Rb₂AgHgF₆ in Fm-3m; r2SCAN; field gradient Vzz (Rb) 0.01 ×10²¹ V/m²; field gradient Vzz (Ag) 0.04 ×10²¹ V/m²; field gradient Vzz (F) 13.2 ×10²¹ V/m²; field gradient's asymmetry (F) 0.00
LaPd₃Pt₂ in P6/mmm; r2SCAN; field gradient Vzz (La) 15.1 ×10²¹ V/m²; field gradient's asymmetry (La) 0.00; quadrupole coupling size (La) 75.4 MHz; highest NQR line (La) 16.2 MHz; field gradient Vzz (Pd) -5.18 ×10²¹ V/m²; field gradient's asymmetry (Pd) 0.69
Zr2Mn3Sn in P63/mmc; r2SCAN; field gradient Vzz (Zr) -4.73 ×10²¹ V/m²; field gradient's asymmetry (Zr) 0.18; quadrupole coupling size (Zr) 20.1 MHz; highest NQR line (Zr) 6.00 MHz; field gradient Vzz (Mn) -2.59 ×10²¹ V/m²; field gradient's asymmetry (Mn) 0.58
Ho₂(C₂O₄)(HPO₃)₂·4H₂O in P-1; r2SCAN; field gradient Vzz (C) 3.90 ×10²¹ V/m²; field gradient's asymmetry (C) 0.32; field gradient Vzz (P) 2.48 ×10²¹ V/m²; field gradient's asymmetry (P) 0.89
CsRbBi2O4 in C2; r2SCAN; field gradient Vzz (Cs) -9.78 ×10²¹ V/m²; field gradient's asymmetry (Cs) 0.97; quadrupole coupling size (Cs) 0.811 MHz; highest NQR line (Cs) 0.156 MHz; field gradient Vzz (Rb) -5.46 ×10²¹ V/m²; field gradient's asymmetry (Rb) 0.61
MgAl5 in P-6m2; r2SCAN; field gradient Vzz (Mg) 0.26 ×10²¹ V/m²; field gradient's asymmetry (Mg) 0.00; quadrupole coupling size (Mg) 1.25 MHz; highest NQR line (Mg) 0.375 MHz
CaMg3Ga2 in C2/m; r2SCAN; field gradient Vzz (Ca) 0.95 ×10²¹ V/m²; field gradient's asymmetry (Ca) 0.44; quadrupole coupling size (Ca) 0.937 MHz; highest NQR line (Ca) 0.197 MHz
FrCuS in Cmcm; r2SCAN+rVV10; field gradient Vzz (Fr) 11.0 ×10²¹ V/m²; field gradient's asymmetry (Fr) 0.56; field gradient Vzz (Cu) -9.91 ×10²¹ V/m²; field gradient's asymmetry (Cu) 0.06; quadrupole coupling size (Cu) 52.7 MHz; highest NQR line (Cu) 26.4 MHz
La₂PtS in R-3m; r2SCAN+rVV10; field gradient Vzz (La) -7.01 ×10²¹ V/m²; field gradient's asymmetry (La) 0.00; quadrupole coupling size (La) 34.9 MHz; highest NQR line (La) 7.48 MHz; field gradient Vzz (S) -0.51 ×10²¹ V/m²; field gradient's asymmetry (S) 0.00
Ba₂CrTiO₆ in I4/mmm; r2SCAN+U; field gradient Vzz (Ba) 3.00 ×10²¹ V/m²; field gradient's asymmetry (Ba) 0.00; quadrupole coupling size (Ba) 17.1 MHz; highest NQR line (Ba) 8.56 MHz; field gradient Vzz (Cr) -6.64 ×10²¹ V/m²; field gradient's asymmetry (Cr) 0.00
Cs3Sc2As3 in P21/m; r2SCAN+rVV10; field gradient Vzz (Sc) 4.28 ×10²¹ V/m²; field gradient's asymmetry (Sc) 0.88; quadrupole coupling size (Sc) 22.8 MHz; highest NQR line (Sc) 4.47 MHz
NdMn₄Al₈ in I4/mmm; r2SCAN; field gradient Vzz (Mn) -3.14 ×10²¹ V/m²; field gradient's asymmetry (Mn) 0.56; quadrupole coupling size (Mn) 25.0 MHz; highest NQR line (Mn) 7.12 MHz
Y2Ir3Si4 in Cmce; r2SCAN; field gradient Vzz (Y) -4.79 ×10²¹ V/m²; field gradient's asymmetry (Y) 0.69
LaNi₂Al in Pmmn; r2SCAN; field gradient Vzz (La) -10.6 ×10²¹ V/m²; field gradient's asymmetry (La) 0.23; quadrupole coupling size (La) 52.9 MHz; highest NQR line (La) 11.3 MHz; field gradient Vzz (Ni) 7.12 ×10²¹ V/m²; field gradient's asymmetry (Ni) 0.25
Sr₄Mg₃Rh₂ in C2/m; r2SCAN; field gradient Vzz (Rh) -6.01 ×10²¹ V/m²; field gradient's asymmetry (Rh) 0.63
Y₂Cr₂Ge₂C in C2/m; r2SCAN; field gradient Vzz (Ge) 10.6 ×10²¹ V/m²; field gradient's asymmetry (Ge) 0.03; quadrupole coupling size (Ge) 50.2 MHz; highest NQR line (Ge) 8.36 MHz; field gradient Vzz (C) -3.15 ×10²¹ V/m²; field gradient's asymmetry (C) 0.36